Computed values

- orthorhombic Zr3MoSi2 (Fmm2): PBEsol+DMFT electronic specific-heat coefficient γ 9.750 mJ/(mol K²)
- orthorhombic Ni2Zn (Immm): PBEsol+DMFT electronic specific-heat coefficient γ 9.819 mJ/(mol K²)
- orthorhombic Pt3CuNi4 (Pmm2): PBEsol+DMFT electronic specific-heat coefficient γ 80.88 mJ/(mol K²)
- γ-iron disilicide (FeSi2), +0.5% (111) biaxial strain: PBEsol+DMFT electronic specific-heat coefficient γ 9.309 mJ/(mol K²)
- SrLaRu2Ge2 (P4mm), +6.75% shear strain between [100] and [001]: PBEsol+DMFT electronic specific-heat coefficient γ 12.576 mJ/(mol K²)
- Pd3NiSb8 (R-3), (0001) surface, 3.7 Å film: PBEsol+DMFT electronic specific-heat coefficient γ 8.93 mJ/(mol K²)
- orthorhombic PdSn: PBEsol+DMFT electronic specific-heat coefficient γ 1.094 mJ/(mol K²)
- Ni6Zn2N, (111) surface slab, film thickness ~12 Å, plane indexed on the ordered lattice, Cu replacing the outermost Ni atoms: PBEsol+DMFT electronic specific-heat coefficient γ 18.513 mJ/(mol K²)